{"compound": "cubic KCl(100) on top of 3R-CuCrO2(1-102)", "method": "r2SCAN+rVV10", "interfacial work of separation [J m⁻²]": 0.539, "shortest nearest-neighbor distance across the interface [Å]": 2.52, "interface dipole [eV]": -1.17}
{"compound": "tungsten diselenide", "space_group": "P63mc, no. 186", "method": "HSE06+D3(BJ)", "remark": "doubtful: it includes the strain energy of another functional's geometry", "ΔE relative to 2H [meV/atom]": 8.00}
{"compound": "Sr6BiAs2I3", "space_group": "C2/m, no. 12", "method": "r2SCAN+rVV10", "mean Sr Bader volume [Å^3]": 21.5, "mean Bi Bader volume [Å^3]": 57.8, "mean As Bader volume [Å^3]": 47.5, "mean I Bader volume [Å^3]": 54.3}
{"compound": "Sr3Si2As4", "space_group": "C2/c, no. 15", "method": "r2SCAN+SOC", "valence-band spin-splitting energy [meV]": 0.00, "valence-band spin-splitting coefficient α [eV Å]": 0.00, "spin splitting Δ_CB [meV]": 0.00, "spin-splitting coefficient α_CB [eV Å]": 0.00}
{"compound": "Sc3Ni2Ir", "space_group": "P4/mmm", "method": "r²SCAN", "ε_2^inter(3 eV)": 10, "ε_2^inter(5 eV)": 13}
{"compound": "silicon aluminum boron oxynitride glass (Al/(Si+Al+B) = 0.06, B/(Si+Al+B) = 0.05, N/(N+O) = 0.74)", "method": "r2SCAN with HSE06's shift", "remark": "a learned potential made the glass", "calculated Tauc-plot optical bandgap [eV]": 4.761, "n at 633 nm": 1.906}
{"compound": "Ce2UAs2N2", "space_group": "C2/m, no. 12", "method": "r²SCAN", "E_hull [meV/atom]": 34, "cohesive energy per atom [eV atom⁻¹]": 5.74, "crystal density [g/cm^3]": 7.90, "heat of formation with spin-orbit effects included [eV atom⁻¹]": -1.658}
{"compound": "indium monofluoride", "space_group": "P63/m, no. 176", "method": "r2SCAN+rVV10", "E_hull [meV/atom]": 125, "cohesive energy per atom [eV atom⁻¹]": 3.54, "crystal density [g/cm^3]": 5.13}
{"compound": "Sc2CoPt9", "space_group": "P4/mmm", "method": "r²SCAN", "bulk modulus K [GPa]": 227}
{"compound": "CaYCuTe3", "space_group": "P21/m, no. 11", "method": "r2SCAN+rVV10", "46 component of the elastic stiffness tensor in Voigt notation [GPa]": 1.0}
{"compound": "LaCu2Ga2", "space_group": "I4/mmm", "method": "HSE", "bulk modulus K [GPa]": 85}
{"compound": "LaScTeO6", "space_group": "P-31c, no. 163", "method": "r2SCAN shifted to the HSE06 gap", "refractive index perpendicular to the c axis at 589 nm": 1.93, "RI at 589 nm (along c)": 1.88}
{"compound": "Sr2Pd2Al", "space_group": "Fdd2, no. 43", "method": "r²SCAN", "plasma frequency [eV]": 2.4, "Fermi-surface rms of the electron group velocity [×10⁶ m/s]": 0.30, "total DOS at the Fermi level (both spins) [per eV per atom]": 0.63, "EPC constant λ": 0.43, "electron–phonon transport coupling constant λ_tr": 0.44, "phonon energy ħω where cumulative λ_tr(ω) reaches λ_tr/2 [meV]": 11}
{"compound": "ordered Cd0.25Zn0.75S", "space_group": "P-43m, no. 215", "system": "at 600 K", "method": "r²SCAN", "upper cut-off frequency enclosing 50% of the integrated spectral thermal conductivity κ(ω) [cm⁻¹]": 40, "upper cut-off frequency enclosing 90% of the integrated spectral thermal conductivity κ(ω) [cm⁻¹]": 97}
{"compound": "Rb2O2", "space_group": "Cmce", "method": "r²SCAN", "EFG tensor eigenvalue V_zz for Rb [×10²¹ V/m²]": 7.31, "EFG asymmetry parameter η at the Rb site": 0.72, "absolute value of the nuclear quadrupole coupling constant of rubidium [MHz]": 23.6, "highest Rb NQR frequency [MHz]": 12.8, "EFG tensor eigenvalue V_zz for O [×10²¹ V/m²]": 29.7, "EFG asymmetry parameter η at the O site": 0.06}
{"compound": "KTaTeO6", "space_group": "P-31c, no. 163", "method": "r²SCAN", "absolute value of the nuclear quadrupole coupling constant of oxygen [MHz]": 5.76, "highest O NQR frequency [MHz]": 1.72}